DFT results

We ran DFT (PBEsol) on Mg3Pd3Ga2 [Cmcm] and found that its unit cell volume is 538.4 Å³ and its number of atoms in the cell is 32.

We ran DFT (PBE) on Ni5CuBi2 [Amm2] and found that its unit cell volume (16 atoms) is 234.4 Å³.